First-principles data

Fe$_{3}$Co$_{2}$P$_{6}$TeO$_{24}$ in P1, No. 1 was studied in r2SCAN+U, where its saturation magnetization equals 0.053 T.
Within DFT-r2SCAN, Ca2Sb2O6(O2) in P-1 is found to have a number of 5s electrons per antimony atom in filled states of 0.7, a DOS-weighted average of E − E$_{VBM}$ over occupied Sb 5s states of -8.12 eV, a number of 5p electrons per antimony atom in filled states of 1.1, a DOS-weighted average of E − E$_{VBM}$ over occupied Sb 5p states of -4.73 eV, a number of 2p electrons per oxygen atom in filled states of 5.0 and a DOS-weighted average of E − E$_{VBM}$ over occupied O 2p states of -2.63 eV.
Within DFT-r2SCAN, Ce$_{2}$SrBaO$_{6}$ in P2$_{1}$/m, No. 11 is found to have a distance between the nearest cerium and oxygen atoms of 2.24 Å, a distance between the nearest strontium and oxygen atoms of 2.53 Å and a distance between the nearest barium and oxygen atoms of 2.66 Å.
Within DFT-r2SCAN, AlNiDy in P-62m, No. 189 is found to have a Dy 5d PDOS at E$_{F}$ (states/eV/Dy atom) of 0.85, a Ni 3d PDOS at E$_{F}$ (states/eV/Ni atom) of 0.50 and an Al 3p PDOS at E$_{F}$ (states/eV/Al atom) of 0.70.